Simulation summary

Formula  Symmetry  Theory  Result
YSc$_{5}$Ag$_{4}$  P4/mmm, #123  r²SCAN  absorption of a small sphere in water (400 to 700 nm) 27 μm²/μm³; absorption of a small sphere in water (700 to 1350 nm) 8.7 μm²/μm³
CdIn$_{2}$F$_{4}$  I4/mmm, #139  r2SCAN+rVV10  density 5.43 g/cm³; energy above competing phases 174 meV/atom; cohesive energy 3.45 eV/atom